Computed values

r2SCAN predicts that the B_Li–Li_B double antisite in lithium tetracyanoborate (LiBC$_{4}$N$_{4}$) (space group No. 215) (charge: 0) has an energy cost of swapping two nearby atoms of 5.90 eV.
r2SCAN predicts that the Al_Rh–Rh_Al double antisite in Rh$_{2}$Al$_{5}$ (space group No. 194) (charge: 0) has an energy cost of swapping two nearby atoms of 1.67 eV.
r2SCAN gives the In_Pd–Pd_In double antisite in SrPdIn (space group No. 62) (charge: 0) an energy cost of swapping two nearby atoms of 1.12 eV.
r2SCAN predicts that the Cu_Si–Si_Cu double antisite in tricopper silicide (Cu$_{3}$Si) (space group No. 221) (charge: 0) has an energy cost of swapping two nearby atoms of 0.62 eV.
r2SCAN gives Ba and In on each other's sites in Ba4In6O13 (space group Iba2) (charge: 0) an energy cost of swapping two nearby atoms of 1.55 eV.
r2SCAN predicts that the Cu_In–In_Cu double antisite in LaCuIn (space group No. 189) (charge: 0) has an energy cost of swapping two nearby atoms of 0.87 eV.
r²SCAN+rVV10 predicts that the Sn_Sr–Sr_Sn double antisite in SrSn$_{2}$O$_{3}$ (space group No. 54) (charge: 0) has an energy cost of swapping two nearby atoms of 1.95 eV.
r²SCAN+rVV10 predicts that the Ag_In–In_Ag double antisite in AgInTeSe (space group No. 24) (charge: 0) has an energy cost of swapping two nearby atoms of 0.89 eV.
r2SCAN gives the Si_Zn–Zn_Si double antisite in clinopyroxene zinc metasilicate (charge: 0) an energy cost of swapping two nearby atoms of 2.21 eV.
r2SCAN predicts that the Ag_Hg–Hg_Ag double antisite in AgHg$_{2}$AlS$_{4}$ (space group No. 121) (charge: 0) has an energy cost of swapping two nearby atoms of 0.23 eV.
r2SCAN gives In and Pt on each other's sites in Sr3Pt2In2 (space group Pbcm) (charge: 0) an energy cost of swapping two nearby atoms of 0.69 eV.
r²SCAN+U predicts that the Bi_Mn–Mn_Bi double antisite in GdFeO3-type bismuth manganite (charge: 0) has an energy cost of swapping two nearby atoms of 1.92 eV.
r²SCAN+U predicts that the Ca_Ni–Ni_Ca double antisite in CaNi$_{7}$O$_{12}$ (space group No. 204) (charge: 0) has an energy cost of swapping two nearby atoms of 2.84 eV.
r2SCAN predicts that the Ca_Pd–Pd_Ca double antisite in CaPdF$_{4}$ (space group No. 140) (charge: 0) has an energy cost of swapping two nearby atoms of 2.03 eV.